Simulation summary

Sr₅CaAl₄ (No. 123) / GGA-PBEsol / unit cell volume (10 atoms): 327.0 Å³ / volume per atom: 32.70 Å³
Nb₅Pt₆Sn₆ (No. 8) / GGA-PBE / unit cell volume (Z = 2): 739.2 Å³
Cd₃F₂Cl₄ (No. 139) / PET-MAD-S 1.6 (machine-learned potential) / unit cell volume (18 atoms): 491.4 Å³ / volume per atom: 27.30 Å³
Y₂In (No. 194) / r²SCAN / unit cell volume (6 atoms): 170.6 Å³
Ta2Ir (P63/mmc) / r²SCAN / cell volume V (Z = 2): 101.2 Å³
GeTe (No. 12) / rVV10 / unit cell volume: 259.0 Å³ / number of atoms in the cell: 8
La (No. 229) / MACE-MPA-0 (machine-learned potential) / cell volume: 77.19 Å³ / number of atoms in the cell: 2
SrLa₂ZrO₆ (No. 148) / GGA-PBEsol / cell volume (hexagonal axes): 473.0 Å³ / number of atoms in the cell: 30
V2Al5 (P4/mbm) / GGA-PBEsol / cell volume: 215.8 Å³ / number of atoms in the cell: 14
LiGeB (No. 216) / r²SCAN / unit cell volume: 135.1 Å³ / number of atoms in the cell: 12 / volume per atom: 11.26 Å³
LaY₂C (No. 166) / GGA-PBE / volume of the conventional unit cell (hexagonal axes, 12 atoms): 320.3 Å³ / volume per atom: 26.69 Å³
RbCr₃S₃ (No. 176) / r²SCAN / cell volume: 307.9 Å³ / number of atoms in the cell: 14 / volume per atom: 21.99 Å³
HfZrCN (Cm) / SevenNet-l3i5 (machine-learned potential) / unit cell volume (Z = 2): 99.47 Å³
zinc-blende ZnS (F-43m) / LDA / volume of the conventional unit cell (Z = 4): 148.8 Å³
HfTh2O3I6 (Cm) / LDA / unit cell volume (24 atoms): 616.4 Å³
BiNiSe (No. 198) / r²SCAN+rVV10 / volume of the conventional unit cell (12 atoms): 236.9 Å³ / volume per atom: 19.74 Å³
Ti₄RhAu₇ (No. 12) / r²SCAN / unit cell volume (Z = 2): 401.5 Å³
Tl₂InBi₃ (No. 123) / optB88-vdW / conventional cell volume (Z = 1): 196.0 Å³
NaPF6 (Ia-3) / r²SCAN0 / conventional cell volume: 723.8 Å³ / number of atoms in the cell: 64 / volume per atom: 11.31 Å³
LuCoSi₂ (No. 63) / r²SCAN / conventional cell volume (Z = 4): 246.4 Å³ / volume per atom: 15.40 Å³
Sc₂NiGa (No. 123) / GGA-PBEsol / unit cell volume: 66.99 Å³ / number of atoms in the cell: 4
RhPt (No. 166) / vdW-DF-C09 / unit cell volume (hexagonal axes): 86.45 Å³ / number of atoms in the cell: 6 / volume per atom: 14.41 Å³
NaInBr2 (R-3m) / r²SCAN+rVV10 / cell volume V (hexagonal axes, Z = 3): 362.2 Å³
NaAgCo₂O₄ (No. 2) / r²SCAN / unit-cell volume (Z = 1): 79.20 Å³